Simulation summary

When SrV₂O₆ (space group #62) (for T = 300 K) is calculated with r2SCAN, the median heat-carrier speed in the least thermally conductive direction is 1.9 km s⁻¹ and the median lifetime of heat-carrying phonons along the direction of lowest thermal conductivity is 6.8 ps.
We ran r2SCAN on PdSe₂ (space group #205) and found that its root-mean-square displacement of Pd along one axis at 0 K is 0.041 angstrom and its root-mean-square displacement of Se along one axis at 0 K is 0.043 angstrom.
When CsBi (space group P21/c) is calculated with r2SCAN+rVV10 shifted to the HSE06 gap, the calculated excess of the optical onset over the energy gap is 0.15 eV, the absorption threshold for vertical transitions at α = 10 μm⁻¹ is 1.58 eV, the α_dir(589 nm) is 30 per μm and the ideal solar conversion efficiency of a 0.5 micron thick PV cell without phonon-assisted absorption is 21.0 %.
We ran r2SCAN on BaSc₄O₆ (space group #63) and found that its Sc–O nearest-neighbor distance is 2.04 angstrom and its Ba–O nearest-neighbor distance is 2.62 angstrom.
We ran r2SCAN on InRuO₄ (space group #14) and found that its root-mean-square displacement of In along one axis at 0 K is 0.034 angstrom, its root-mean-square displacement of Ru along one axis at 0 K is 0.030 angstrom and its root-mean-square displacement of O along one axis at 0 K is 0.055 angstrom.
When SrIrSi (space group #198) is calculated with r2SCAN, the unscreened Drude plasma frequency ħω_p is 3.52 eV, the lowest plasmon energy is 13.90 eV, the solar absorptance at zero transmittance is 49 %, the luminous transmittance T_lum for a 10 nm thin film is 26 % and the average interband dielectric loss factor ε″ over the 800–2500 nm band is 16.
We ran r2SCAN on BeCuGaSe₃ (space group #9) and found that its energy relative to the Cm ordering with 71% unlike pairs is -0.636 meV atom⁻¹.
We ran r2SCAN+D3(BJ) on S (space group P3221) and found that its wavenumber of the lowest-lying optical phonon at the Brillouin zone centre (negative if imaginary) is 22.72 cm^-1.
We ran PBEsol on Cs2Rb2KNaAs2 (space group P3m1) and found that its average DOS within approximately ±0.4 eV of the Fermi level is 0.602 states/eV per atom and its formation energy referenced to the P6̄m2 phases of Rb₄KNaAs₂ and Cs₄KNaAs₂ is 5.730 meV atom⁻¹.
When NaFe₂IO₆ (space group #146) is calculated with r2SCAN, the wavenumber of the lowest-lying optical phonon at the Brillouin zone centre (negative if imaginary) is 116.0 cm^-1.
We ran r2SCAN on MgHf₂N₂ (space group #166) and found that its volume per atom is 13.7 Å^3/atom.
We ran r2SCAN on Mn3CoNi2 (space group R32) and found that its K0 is 136 GPa.
We ran r2SCAN+rVV10 on TlSn₂Br₅ (space group #140) and found that its K0 is 19 GPa.
When P4/mmm TiAlN₂(001) [rock salt (100)] on top of P2/c LuTaO₄(010) is calculated with r2SCAN+rVV10 with HSE06 band edges (remark: this method failed a lab check: a barrier's change between two metals on one substrate), the n-type barrier height is 1.05 eV and the p-type barrier height is 4.65 eV.
When C₂₂H₂₆Cd₂N₈O₁₈ (space group #2) is calculated with r2SCAN+rVV10 shifted to the HSE06 gap, the n (λ = 589 nm, E at 45° to a) is 1.51, the principal index of refraction at λ = 589 nm with vibration direction 32° from c is 1.83 and the n (λ = 589 nm, E at 51° to a) is 1.85.
When Mn₂Sb₃Te (space group #6) is calculated with r2SCAN, the principal EFG component Vzz at the Te site is 25.9 ×10²¹ V/m² and the Te quadrupolar asymmetry parameter ηQ is 0.32.
We ran r2SCAN shifted to the HSE06 gap on CaY₂Si₂S₈ (space group #9) and found that its b-axis refractive index at 589 nm is 2.37, its n (λ = 589 nm, E at 7° to a) is 2.38 and its n(589 nm) nearly ⊥ ab is 2.42.
We ran r2SCAN on V₄W₂Al₃C₃ (space group #15) and found that its V 3d electron count per atom (filled states) is 3.9, its normalized first moment of the occupied V 3d projected density of states about EF is -2.71 eV, its W 5d electron count per atom (filled states) is 4.9, its normalized first moment of the occupied W 5d projected density of states about EF is -3.86 eV, its Al 3p electron count per atom (filled states) is 2.3 and its normalized first moment of the occupied Al 3p projected density of states about EF is -3.77 eV.
We ran r2SCAN with HSE06 band edges on Pd vacancy in Nb2Pd3Se8 (space group Pbam) (site 2a at 0 0 0) and found that its no. of unpaired electrons for defect charge +2 is 0.00, its no. of unpaired electrons for defect charge -1 is 1 and its no. of unpaired electrons for defect charge -2 is 0.00.
We ran r2SCAN on Sr₃YIr₈ (space group #160) and found that its D(EF) is 0.72 per eV per atom.
We ran r2SCAN on Cu₅SnO₄(BO₃)₂ (space group #14) and found that its magnetization M is 0.06 μ_B/atom.
When LaRh₆Bi₄ (space group #187) is calculated with r2SCAN, the Rh–Bi nearest-neighbor distance is 2.65 angstrom and the La–Bi nearest-neighbor distance is 3.32 angstrom.
We ran LAK on SrSbBiO₆ (space group #149) and found that its CBM effective mass is 0.45 m₀.
When MgAl₄ (space group #87) is calculated with r2SCAN (remark: metallic, and in good metals electrons carry most of the heat), the electron thermal conductivity ke at 300 K (WF law) is 190 W m⁻¹ K⁻¹, the ratio of bulk to shear moduli (K/G) is 2.18, the vl is 6.95 km s⁻¹, the transverse sound velocity is 3.71 km s⁻¹, the mean sound velocity vm is 4.14 km s⁻¹, the Debye temperature θD is 479 K and the glass limit of κ_lat is 1.2 W m⁻¹ K⁻¹.